| formula | space group | theory | remark | result |
|---|---|---|---|---|
| Cu2MoBr6 | R-3 | rVV10 | - | magnetic moment 2.00 μB per formula unit |
| hexagonal Mn₂PbP₂ | P6₃/mmc | DFT-LDA | another spin order may be lower | magnetic moment 4.73 μB per formula unit |
| tetragonal PdFe₂ | I4/mmm | DFT (PBE) | - | net moment 5.82 μB/formula unit |
| BiSiSe3 | R-3 | r2SCAN+rVV10 | - | magnetic moment per formula unit 0.00 μB |
| rhombohedral Zr₂VCu₃ | R3̄m | MVS | another spin order may be lower | net magnetic moment 1.51 μB per formula unit |
| trigonal Cu₂CdSnO₄ | P3̄m1 | HSEsol | another spin order may be lower | total magnetic moment 0.57 μB per formula unit |
| cubic MoNi₂Sn | Fm3̄m | LDA (VWN) | another spin order may be lower | total magnetic moment 0.63 μB/formula unit |
| orthorhombic VZn₃ | Cmcm | PBEsol+SOC | another spin order may be lower | total spin moment 0.75 μB/formula unit |
| monoclinic Ba₃Pu₂MoO₉ | P2/m | r2SCAN meta-GGA | - | total spin moment per formula unit 10.00 μB |
| hexagonal LaNb₃Ga₂B₄ | P6̄m2 | r2SCAN meta-GGA | - | magnetic moment 0.00 μB per formula unit |
| orthorhombic Ca₆AgZn₂ | Immm | r2SCAN meta-GGA | - | magnetic moment per formula unit 0.24 μB |
| monoclinic Cr(BF₄)₂ | C2/m | r2SCAN+U+rVV10 | - | magnetic moment per formula unit 0.00 μB |
| cubic Ca₈Ni | Fm3̄m | r2SCAN meta-GGA | the magnetic order is undecided | total magnetic moment 0.42 μB per formula unit |
| orthorhombic ZnBe₂O₃ | Fdd2 | HSE06 hybrid DFT | - | total spin moment per formula unit 0.00 μB |
| triclinic Ca₂Bi₂SiO₄(PO₄)₂ | P1 | r2SCAN+rVV10 | - | total spin moment per formula unit 0.00 μB |
| trigonal PtB | P3̄m1 | DFT (PBE) | - | net magnetic moment 0.00 μB/formula unit |